Calculated properties

1T-silicon ditelluride in #164, +1.2% uniaxial strain along [1-100]; r2SCAN+D4; D(E) averaged from about 0.2 eV below to about 0.2 eV above EF: 0.402 states/eV per atom; Fermi-surface average of vF: 5.024 10⁵ m/s; energy relative to the unstrained structure: 0.616 meV/atom; tension-positive uniaxial stress: 0.637 GPa
monoclinic La4Sb2AsTe in #10; r2SCAN+rVV10; elastic shear modulus: 35.5 GPa; Young's modulus E: 89.5 GPa; Poisson's ratio (μ): 0.26; calculated density: 6.28 g/cm3; bulk modulus B: 62.2 GPa; universal anisotropy index A^U: 1.6
Ba2Cu3P4 in Ibam, electrons; HSE06 + spin-orbit coupling; 900 K Seebeck coefficient when doped to 1e+18 carriers per cubic centimeter: -3 μV K⁻¹; 900 K Seebeck coefficient when doped to 1e+19 carriers per cubic centimeter: -3 μV K⁻¹; 900 K Seebeck coefficient when doped to 1e+20 carriers per cubic centimeter: -2 μV K⁻¹; 900 K Seebeck coefficient when doped to 1e+21 carriers per cubic centimeter: 8 μV K⁻¹
Nd5Co2In4 in Pbam; GGA-PBE; unit cell dimension a: 8.198 angstrom; lattice constant b: 18.43 angstrom; unit-cell edge length c: 3.717 angstrom
monoclinic TiPt2S3Se3 in #8, -2.25% biaxial strain in the (001) plane, other dimensions held; r2SCAN+D3(BJ); mean nearest-neighbour distance: 2.397 angstrom; min. S–1NN distance: 2.312 angstrom; longest center-to-vertex distance in the S coordination polyhedron: 2.500 angstrom
hexagonal SmMn6Sn6 in #191; r²SCAN (remark: metallic, and in good metals electrons carry most of the heat); B/G: 1.32; longitudinal elastic wave velocity (vl): 4.06 km s⁻¹; speed of sound (transverse waves): 2.49 km s⁻¹; mean acoustic wave velocity: 2.75 km s⁻¹; Debye temp.: 302 K; κph,min: 0.68 W m⁻¹ K⁻¹
monoclinic Er5Ru2O12 in #12; r²SCAN; total magnetic moment without the 4f contribution: 0.00 μB per formula unit
hexagonal lanthanum phosphate in #180; r²SCAN; electric field gradient Vzz at O: 7.62 ×10²¹ V/m²; EFG asymmetry parameter η at the O site: 0.18; O quadrupolar coupling constant CQ (absolute value): 4.72 MHz; highest NQR transition frequency for O: 1.41 MHz
tetragonal CaCuO2 in #123, P incorporated on the O sublattice (PO), 1 in 16; r²SCAN; energy of substitution: 5.97 eV
Pt0.15Mo0.85S2 in #160, random mixed crystal; r2SCAN+rVV10; atomic volume: 18.6 Å^3/atom
cubic Rh7Ag in #225; BEEF-vdW; compression modulus: 206 GPa
film of HoMg(110) (Pm-3m) on BaGeF6(11-20) (R-3m); r2SCAN+rVV10 with HSE06 band edges (remark: this method failed a lab check: a barrier's change between two metals on one substrate; 4f levels left out); n-type Schottky barrier height: 1.13 eV; p-type Schottky barrier height: 7.43 eV
orthorhombic disilicon dinitride oxide in #36, migration of the La interstitial, orthorhombic, +3 charge state; HSE; barrier to migration in the [0 0 1] direction: 1.68 eV
rhombohedral Rh2AgB in #160; r²SCAN; average partial charge on rhodium by Bader partitioning: -0.15 e; average partial charge on silver by Bader partitioning: 0.04 e; average partial charge on boron by Bader partitioning: 0.26 e
HfPt8 in I4/mmm; PET-MAD-S 1.6 (machine-learned potential); C44: 100.8 GPa; Hill-averaged Poisson ratio: 0.329; aggregate compressional wave velocity VP: 4.012 km s⁻¹; polycrystalline transverse sound velocity: 2.025 km s⁻¹; θD from the mean sound velocity: 270.0 K
trigonal strontium zinc tantalate(10-11) surface in #164, outermost layer half a layer of ZnO2, subsurface SrO, from the bulk band edges; HSE; CBM depth below vacuum: 1.68 eV
Fd-3m LaMg2(100) on F-43m AlP(100); r2SCAN+rVV10 with HSE06 band edges (remark: this method failed a lab check: a barrier's change between two metals on one substrate); n-type Schottky barrier height: 0.56 eV; p-type Schottky barrier height: 1.70 eV
Mg3PtAg in Cmcm; r²SCAN; DOS at the Fermi level (SOC included): 0.32 per eV per atom
rhombohedral Sc5Zr3N8 in #166; r²SCAN; atomic volume: 11.6 Å^3/atom
tetragonal NiAl2 in #140; r²SCAN; nearest-neighbour Ni–Ni distance: 2.42 angstrom; Ni–Al nearest-neighbor distance: 2.47 angstrom
gamma-cobalt metavanadate; r2SCAN+U; stiffness matrix element C11: 174 GPa; stiffness matrix element C12: 66.8 GPa; stiffness matrix element C13: 62.3 GPa; stiffness matrix element C22: 191 GPa; stiffness matrix element C23: 67.0 GPa; stiffness matrix element C33: 179 GPa
Ba2MgGa2P4 in C2/m; r²SCAN; Bader volume averaged over Ba sites: 26.9 Å3; Bader volume averaged over Mg sites: 6.6 Å3; Bader volume averaged over Ga sites: 14.6 Å3; Bader volume averaged over P sites: 31.2 Å3
rhombohedral Pb3Cd2S5 in #166; GGA-PBEsol; softest optical mode frequency at q = 0 (negative if unstable): 35.91 cm⁻¹
orthorhombic ZnBeSe2 in #29; r2SCAN+rVV10; net spin moment: 0.00 μB per atom